First-principles data

* yttrium zirconium nitride Y<sub>5</sub>ZrN<sub>6</sub> (C2/m, no. 12), S in an interstitial position: DFT-r2SCAN ΔM<sub>tot</sub> of the cell on adding one S atom 0.00 Bohr magnetons